First-principles data

- amorphous silicon boron barium oxynitride (Si₀.₅₁B₀.₂₉Ba₀.₂O₁.₁₈₃N₀.₃₁₅): r2SCAN+rVV10 (remark: a learned potential made the glass) harmonic heat capacity (100 K) 0.228 J/(g K), harmonic heat capacity (150 K) 0.329 J/(g K), harmonic heat capacity (200 K) 0.415 J/(g K), harmonic heat capacity (250 K) 0.489 J/(g K), harmonic heat capacity (300 K) 0.551 J/(g K), harmonic heat capacity (400 K) 0.647 J/(g K)
- Cs₃PtO₂ (cesium platinum oxide) in Pnnm: r2SCAN+rVV10 shifted to the HSE06 gap refractive index at long wavelengths 2.05, electronic permittivity 4.19, refractive index at 589 nm 1.91, birefringence at long wavelengths 0.065, birefringence at 589 nm 0.130, onset of direct absorption at 1 per μm 1.65 eV
- YbCdSn in P-62m: r²SCAN states at the Fermi level 0.17 per eV per atom
- HfAgIn intermetallic in Cmcm: r²SCAN field gradient Vzz (Hf) -7.29 ×10²¹ V/m², field gradient's asymmetry (Hf) 0.43, quadrupole coupling size (Hf) 594 MHz, highest NQR line (Hf) 125 MHz, field gradient Vzz (Ag) 3.76 ×10²¹ V/m², field gradient's asymmetry (Ag) 0.13
- CaBi₂O₄ (calcium bismuth oxide) in R3̄m, sheet, 2-layer slab: rev-vdW-DF2 cleavage energy 0.23 J/m²
- C11b Ti₂Pd: BEEF-vdW lowest optical phonon at the zone centre (negative if imaginary) 149.9 cm⁻¹
- Sr₃Ga₄ intermetallic in Cmcm: r²SCAN mean Bader charge (Sr) 1.27 e, mean Bader charge (Ga) -0.95 e
- zeta-Fe₂C: r²SCAN magnetisation 1.61 T, spin polarisation at Fermi level -71 % [experiment: Fe2C (ε): saturation moment per atom 1.15 μB]
- LiCo₆Ge₆ (lithium cobalt germanide) in P6/mmm: r²SCAN density 7.99 g/cm³, energy above competing phases 18 meV/atom, cohesive energy 4.21 eV/atom, states at Fermi level 0.35 per eV per atom [experiment: density 7.67 g/cm³]
- MgZnGa₃ intermetallic in P2₁/m: r²SCAN quadrupole coupling size (Zn) 7.19 MHz, highest NQR line (Zn) 1.95 MHz
- K₂Np₃VO₁₂ (potassium neptunium vanadium oxide) in C2/m: r²SCAN electron density of states mass 1.7 m_e, effective density of conduction states at 300 K 5.7e+19 per cm³, distance to the next conduction band of its spin 0.03 eV, distance to the conduction bottom of the other spin 0.22 eV, hole mass 2.1 m_e, hole density of states mass 2.6 m_e
- Rb₂Zn₂AsP in P6̄m2, 1/1 superlattice: rMS-RPBEl energy of formation -0.38 eV per atom
- FeHC5O4 in C2/m: r2SCAN+U (remark: without LO-TO splitting) top optical phonon 3219 cm⁻¹
- Cd₆SSeTe₄ in P3m1: r²SCAN lowest optical phonon at the zone centre (negative if imaginary) 19.04 cm⁻¹, mean lattice thermal conductivity at 300 K 3.403 W/(m K), lattice thermal conductivity across the c axis at 300 K 3.729 W/(m K), mean lattice thermal conductivity at 300 K with a single isotope of each element 3.439 W/(m K)
- Na₃Cr₃SnO₈ (sodium chromium tin oxide) in R3̄m: r2SCAN+U energy of formation -2.17 eV per atom
- NbRhIrZn intermetallic in I4̄m2: r²SCAN field gradient Vzz (Nb) -1.17 ×10²¹ V/m², field gradient's asymmetry (Nb) 0.00, quadrupole coupling size (Nb) 9.07 MHz, highest NQR line (Nb) 1.51 MHz, field gradient Vzz (Rh) 3.06 ×10²¹ V/m², field gradient's asymmetry (Rh) 0.00
- ordered Ga₀.₅Al₀.₅F₃ in R3̄: r²SCAN energy above hull 4 meV/atom, cohesive energy 4.84 eV/atom, density 3.94 g/cm³
- Ag₂BiSbTe₄ in P2/m: r2SCAN+rVV10 (remark: metallic, and in good metals electrons carry most of the heat) bulk over shear modulus 2.67, longitudinal sound speed 3.30 km/s, transverse sound speed 1.65 km/s, mean sound speed 1.85 km/s, Debye temperature 180 K, minimum lattice thermal conductivity 0.39 W/(m K)
- Ti₃S₄Te₂ in P3̄m1, (0001) in-plane biaxial strain of -2.25%, no out-of-plane cell relaxation: mBEEF calculated band gap 0.00 eV
- Au₃BS₃ in P1̄: r2SCAN+rVV10 calculated least direct gap 1.70 eV
- La3Co2Si3 in P21/m: r²SCAN net moment 0.00 μB per atom
- ScS₂ (scandium sulfide) in C2/m: r²SCAN density 3.07 g/cm³, energy above competing phases 72 meV/atom, cohesive energy 5.05 eV/atom
- BaSmAuTe3 in Cmcm: r2SCAN+rVV10 mean electron mass 0.69 electron masses
- NbV₆Mo₂ intermetallic in C2/m: r²SCAN field gradient Vzz (Nb) -5.04 ×10²¹ V/m², field gradient's asymmetry (Nb) 0.04, quadrupole coupling size (Nb) 39.0 MHz, highest NQR line (Nb) 6.50 MHz, field gradient Vzz (Mo) -2.29 ×10²¹ V/m², field gradient's asymmetry (Mo) 0.67